With r2SCAN, we obtain for AgTaO$_3$ [R$\bar{3}$c] a stiffness matrix element C$_{11}$ of 312 GPa, a stiffness matrix element C$_{12}$ of 115 GPa, a stiffness matrix element C$_{13}$ of 150 GPa, a stiffness matrix element C$_{33}$ of 292 GPa, a stiffness matrix element C$_{44}$ of 80.9 GPa and a stiffness matrix element C$_{14}$ of -28.6 GPa. Calculations on Ag$_2$SiS$_3$ [P2$_1$/c] (biaxial ε$_∥$ = +2%, (001) plane) with PBEsol yield an average volume per atom of 20.8 Å3/atom. With HSE06, we obtain for the complex formed by a vacant O site and a Mg atom occupying a Ti lattice site (VO–MgTi) in anatase TiO$_2$ [I4$_1$/amd] a metastable (+1/0) charge transition level above the VBM of 0.84 eV and a metastable (+1/0) charge transition level below the CBM of 2.81 eV. Calculations on V$_3$Ru$_5$ [Pbam] with r2SCAN yield an imaginary dielectric function ε$_2$ (interband only) at 3 eV of 39 and an imaginary dielectric function ε$_2$ (interband only) at 5 eV of 10.